V16Ni4CdCu3O48 (space group No. 5), element: Cd | a learned potential, harmonic, at constant volume, without any electrons' part, on a structure that the potential relaxed and DFT didn't | harmonic heat capacity at 298 K by a learned potential: 1310 J/(mol K)
Y4CN (space group No. 12) | a learned potential, harmonic, at constant volume, without any electrons' part, on a structure that the potential relaxed and DFT didn't | harmonic heat capacity at 298 K by a learned potential: 132.0 J/(mol K)
SnTiNi2YLa3O12 (space group No. 11) | a learned potential, harmonic, at constant volume, without any electrons' part, on a structure that the potential relaxed and DFT didn't | harmonic heat capacity at 298 K by a learned potential: 398 J/(mol K)
BeZnS2 (space group No. 33) | a learned potential, harmonic, at constant volume, on a structure that the potential relaxed and DFT didn't | harmonic heat capacity at 298 K by a learned potential: 80.8 J/(mol K)
ordered Mg0.25Hg0.75O (space group No. 5) | PET-MAD, harmonic, at constant volume, on a structure that the potential relaxed and DFT didn't | harmonic heat capacity at 298 K by a learned potential: 41.4 J/(mol K)
NiMgLaN2 (space group No. 129) | PET-OMat, harmonic, at constant volume, on a structure that the potential relaxed and DFT didn't | harmonic heat capacity at 298 K by a learned potential: 102.0 J/(mol K)
YFeSc2O6 (space group Pna21) | PET-OMat, harmonic, at constant volume, on a structure that the potential relaxed and DFT didn't | harmonic heat capacity at 298 K by a learned potential: 196 J/(mol K)
SnCoBi2O6 (space group No. 15) | PET-OMat, harmonic, at constant volume, on a structure that the potential relaxed and DFT didn't | harmonic heat capacity at 298 K by a learned potential: 209 J/(mol K)
Ti3AlN5 (space group No. 12) | PET-MAD, harmonic, at constant volume, on a structure that the potential relaxed and DFT didn't | harmonic heat capacity at 298 K by a learned potential: 156.6 J/(mol K)
Hf2VN4 (space group P63/mmc) | PET-OMat, harmonic, at constant volume, on a structure that the potential relaxed and DFT didn't | harmonic heat capacity at 298 K by a learned potential: 133.0 J/(mol K)
Zn3BN3 (space group P63/m) | PET-MAD, harmonic, at constant volume, on a structure that the potential relaxed and DFT didn't | harmonic heat capacity at 298 K by a learned potential: 118.3 J/(mol K)
NiHfAs2 (space group No. 194) | PET-MAD, harmonic, at constant volume, on a structure that the potential relaxed and DFT didn't | harmonic heat capacity at 298 K by a learned potential: 94.0 J/(mol K)
Sc6Ru5Ag (space group Immm) | a learned potential, harmonic, at constant volume, without any electrons' part, on a structure that the potential relaxed and DFT didn't | harmonic heat capacity at 298 K by a learned potential: 278 J/(mol K)